ZnNiRuY2 (Imm2) by HSE06 → volume of the unit cell 191.5 Å³, number of formula units Z 2
B2 CuPd by HSE06 → volume of the unit cell (Z = 1) 27.04 Å³
SnZnCu2Te2Se2 (Fmm2) by r²SCAN+rVV10 → volume of the unit cell 813.8 Å³, number of atoms in the cell 32
Bi2SnZn (P4/mmm) by PET-OMat-S (machine-learned potential) → volume of the unit cell 109.6 Å³, number of atoms in the cell 4
zinc(II) oxide (ZnO) (R3m) by N12 → volume of the unit cell (hexagonal axes, 24 atoms) 283.4 Å³, volume per atom 11.81 Å³
InB3P4 (P-43m) by PBE → volume of the unit cell 119.9 Å³, number of atoms in the cell 8, volume per atom 14.98 Å³
In2Al3NP4 (R3m) by GFN1-xTB (tight binding) → volume of the unit cell (hexagonal axes) 653.0 Å³, number of atoms in the cell 30
Rh2RuYC (P4/mmm) by MS1 → volume of the unit cell 71.07 Å³, number of formula units Z 1
ScLuCsF7 (Amm2) by SOGGA → volume of the unit cell 314.6 Å³, number of formula units Z 2, volume per atom 15.73 Å³
MnV2Ti2 (I4/mmm) by HSE12s → volume of the unit cell (Z = 2) 141.0 Å³
Cu13O7 (P-1) by r²SCAN+U → volume of the unit cell 509.2 Å³, number of formula units Z 2
TaHfBaRbO6 (F-43m) by r2SCAN → volume of the unit cell 555.2 Å³, number of formula units Z 4
AlNb2C MAX phase by PBE → volume of the unit cell (Z = 2) 117.3 Å³
Zn2Cu7Ca3 (R-3m) by r2SCAN → volume of the unit cell (hexagonal axes) 585.4 Å³, number of atoms in the cell 36
Ga2ZnPt3 (P4/mmm) by N12 → volume of the unit cell (6 atoms) 87.24 Å³, volume per atom 14.54 Å³
InGaSb2 (C222) by PBE+rVV10L → volume of the unit cell 206.2 Å³, number of formula units Z 2